Calculated properties

formula	space group	case	method	remark	result	experiment
NaLi2PS4	I-42m	-	r2SCAN	-	average QTAIM charge of Na 0.88 e; average QTAIM charge of Li 0.89 e; average QTAIM charge of P 1.59 e; average QTAIM charge of S -1.06 e	-
HfPd3Au2	Cmmm, orthorhombic	-	PBEsol+SOC	-	density of states within about 0.2 eV of the Fermi energy 0.340 states/eV per atom	-
Sc2YN3	Cmcm, orthorhombic	-	HSE06	-	me* 0.25 m_0	-
FrSc(SeO4)2	P-3, trigonal	zinc atom occupying a scandium lattice site (ZnSc)	HSE06	further charges may be stable	E(0/-1) - E_VBM 1.05 eV; E_CBM - E(0/-1) 5.17 eV	-
Sr2BN2F	Pnma, orthorhombic	carbon atom occupying a nitrogen lattice site (CN), 4c position, (x, y, z) = (0.15, 0.25, 0.93), growth chemical potentials minimizing the defect's E_form	r2SCAN with HSE06 band edges	-	defect formation energy of the +1 charge state for EF at the valence band edge 1.01 eV; defect formation energy of the 0 charge state for EF at the valence band edge 1.61 eV; defect formation energy of the -1 charge state for EF at the valence band edge 3.27 eV	-
B2 BaSe	-	-	r2SCAN+rVV10	-	largest phonon frequency in the Brillouin zone 171 cm-1; highest longitudinal-optic mode frequency at the Brillouin zone centre 171 cm-1; centroid of the phonon DOS 91 cm-1; Debye temperature from the mean phonon frequency 175 K; largest phonon band gap 0 cm-1; energy of zero-point lattice vibrations 16.9 meV atom⁻¹	BaSe (Fm-3m): zone-centre LO phonon 156 cm⁻¹
Mn3Fe2Ge3O12 garnet	-	-	r2SCAN+U	-	net spin moment 0.25 Bohr magnetons per atom	-
MoCu3Se4	P-43m	-	PET-OMat-S (machine-learned potential)	without LO-TO splitting	highest-frequency Γ mode without LO–TO splitting 287 cm-1	-
MnFe6Al5	Cmmm, orthorhombic	-	r2SCAN	-	net spin moment 0.99 Bohr magnetons per atom	-
La2O	P4/mmm, tetragonal	-	r2SCAN	-	ωp (E ∥ a) 5.2 eV; plasma energy along the c axis 5.4 eV	-
Pd3Sn2Sb	Cmcm	-	r2SCAN+rVV10	-	intermediate-to-maximum principal plasma frequency ratio 0.99; fraction of incident solar radiation absorbed by a flat surface 30 %; light transmittance τv of a layer of thickness 200 nm under daylight illumination 0.00 %; −ε′/ε″ (555 nm) 0.68; reflectance R at λ = 555 nm 66 %; variation of reflectance R with polarisation at 555 nm 28 points	-
CsF (100)/Cs2O (0001) interface	-	-	r2SCAN+rVV10 with HSE06 band edges	-	valence band offset of CsF with respect to Cs2O -5.09 eV; conduction band offset of CsF with respect to Cs2O -0.0163 eV	-
CaAlGa3O7	P1, triclinic	[010] axis strained uniaxially by -1%	r2SCAN	-	strain energy 0.261 meV atom⁻¹; σ (uniaxial, tension positive) -0.673 GPa	-
Ba4HfTi3O12	I4mm	O 1s core level, reference: IrO2, in space group 136	r2SCAN	-	binding energy with respect to the top of the valence band 527.70 eV; XPS chemical shift -2.30 eV; core-level binding energy shift due to initial-state effects -3.47 eV; core-hole screening contribution to the binding energy shift 1.17 eV	-
KCrOsO6	P312, trigonal	-	r2SCAN	-	Cr-site μ_spin magnitude (incl. SOC) 1.97 Bohr magnetons	-
RhPt8	I4/mmm, tetragonal	-	r2SCAN	-	mean ε2 over 800–2500 nm (interband only, no Drude term) 53	-